With HSE, we obtain for KSr2Y2Ge2O8(AsO4) [Ibca] a net moment of 0.00 μB/formula unit.